NaLiTl2F8 [P2/m, #10] / r2SCAN shifted to the HSE06 gap / direct optical absorption onset E_onset at 1 μm⁻¹ 4.72 eV / computed offset of the absorption onset above the band gap 0.65 eV / direct optical absorption onset E_onset at 10 μm⁻¹ 5.01 eV / α at 589 nm (direct transitions only) 0.00 per μm / ideal solar cell efficiency for a 0.5 μm thick absorber with direct absorption only 0.0 %
Rb2USnSe4 [P2/m, #10] / r2SCAN+rVV10 / average electron effective mass 7.80 m₀